Calculated properties

At the mBEEF level, Li2MgGeTe4 (space group I-4) shows a volume of the unit cell (16 atoms) of 501.7 Å³.
At the DFT (PBEsol) level, ScZrTi2P2 (space group I4mm) shows a volume of the unit cell (Z = 2) of 191.9 Å³.
At the DFT (PBEsol) level, LiYTe2 (space group P4/mmm) shows a volume of the unit cell of 110.2 Å³, a number of atoms in the cell of 4 and a volume per atom of 27.54 Å³.
At the r2SCAN meta-GGA level, HgZnSi2O6 (space group P3m1) shows a volume of the unit cell of 104.9 Å³ and a number of formula units Z of 1.
At the r2SCAN meta-GGA level, shandite-type Pd3Tl2S2 shows a volume of the unit cell (hexagonal axes) of 427.6 Å³, a number of atoms in the cell of 21 and a volume per atom of 20.36 Å³.
According to r2SCAN+U, NiP2O6 (space group C2/c) has a volume of the unit cell (Z = 4) of 399.2 Å³.
According to MACE-MPA-0 (machine-learned potential), Pb4Sb2O (space group I4/mmm) has a volume of the unit cell of 405.0 Å³, a number of atoms in the cell of 14 and a volume per atom of 28.93 Å³.
According to r2SCAN meta-GGA, HgMnSi (space group F-43m) (remark: not the ground state) has a volume of the unit cell (Z = 4) of 243.3 Å³ and a volume per atom of 20.27 Å³.